First-principles data

DFT-r2SCAN run on Cu2CaSrAs2 (space group #164), uniaxial strain ε = -0.75% along [0001] finished: energy relative to the unstrained cell = 0.314 meV/atom, uniaxial stress, positive in tension = -0.608 GPa
WC run on ordered Si0.5Sn0.5 (space group #187), +2% biaxial (0001) strain at constant perpendicular cell length finished: energy relative to the unstrained cell = 9.692 meV/atom, mean in-plane stress, positive in tension = 2.762 GPa
DFT-PBEsol run on Cd2Cs2SPo2 (space group #12), uniaxial strain ε = +2% along [001] finished: energy relative to the unstrained cell = 0.654 meV/atom, uniaxial stress, positive in tension = 0.291 GPa
DFT-PBEsol run on GaInLi2Se4 (space group #82), uniaxial strain ∥ [001]: +3%, transverse dimensions constant finished: energy relative to the unstrained cell = 3.432 meV/atom, uniaxial stress, positive in tension = 1.494 GPa
MS-B86bl run on CrB-type YGe, uniaxial strain ε = -2.4% along [100] (remark: doubtful) finished: energy relative to the unstrained cell = 4.772 meV/atom
modified Tersoff (force field) run on hexagonal diamond silicon, uniaxial strain ε = +0.5% along [0001] finished: energy relative to the unstrained cell = 0.286 meV/atom, uniaxial stress, positive in tension = 0.915 GPa
GFN1-xTB (tight binding) run on ordered Sn0.5Ge0.5 (space group #12), biaxially strained by +0.8% in the (001) plane finished: energy relative to the unstrained cell = 1.106 meV/atom, mean in-plane stress, positive in tension = 0.737 GPa
r²SCAN+D3(BJ)-ATM run on MgAgCl3 (space group R-3), +4.5% biaxial strain in the (0001) plane, other dimensions held finished: energy relative to the unstrained cell = 24.22 meV/atom, mean in-plane stress, positive in tension = 2.941 GPa